Simulation summary

Crystal, experiment, Method, Shear modulus [GPa], Young's modulus [GPa]
orthorhombic AlGdO3, "shear modulus = 120 GPa (perovskite, isotropic aggregate value)", DFT-r2SCAN, 123, 307